| Formula | Space group | Case | Method | Remark | Result |
|---|---|---|---|---|---|
| Ba2MnNPt | P4/mmm | at 4 GPa | hybrid DFT (HSE06) | - | density of states within about 0.4 eV of the Fermi level 0.205 states/eV per atom |
| ordered Ba0.5Ca0.5Si2 | P6/mmm | periodic 1/1 multilayer | DFT (r2SCAN) | - | density of states within about 0.4 eV of the Fermi level 0.468 states/eV per atom |
| Al4Au3GeLa2 | C222 | substitutional Ga on the Al site (Ga_Al) (site 3 of 3), 1/12 substitution | hybrid DFT (HSE06) | - | density of states within about 0.4 eV of the Fermi level 0.316 states/eV per atom |
| MgCoPd6 | P4/mmm | Pt substituting for Pd (next to 4 Mg and 8 Pd), 1 in 24 | optB88-vdW | - | density of states within about 0.4 eV of the Fermi level 1.106 states/eV per atom; spin polarisation near the Fermi level -35.12 %; net spin moment of the cell 11.55 μB; largest spin moment on one atom 1.948 μB |
| In6Ti5 | C2/m | substitutional Ta on the Ti site (Ta_Ti) (site 2 of 3), 1/15 substitution | DFT (r2SCAN) | - | density of states within about 0.4 eV of the Fermi level 0.733 states/eV per atom |
| YIrZn | P31m | neutral Y interstitial, 27-atom cell | DFT (PBEsol) | doubtful: a label or description may not fit the structure that was computed | density of states within about 0.4 eV of the Fermi level 0.532 states/eV per atom |
| 211 MAX phase AlCNb2 | - | substitutional Sn on the Al site (Sn_Al), dopant: Sn, 12.5% | hybrid DFT (HSE06) | - | density of states within about 0.4 eV of the Fermi level 0.288 states/eV per atom |
| RuN2 | Pnnm | - | hybrid DFT (HSE06) | - | density of states within about 0.4 eV of the Fermi level 0.247 states/eV per atom; shear modulus (Hill average) 192.6 GPa; Young's modulus (Hill average) 481.1 GPa; Poisson's ratio (Hill average) 0.249; longitudinal speed of sound in a polycrystal 8.429 km/s; transverse speed of sound in a polycrystal 4.872 km/s |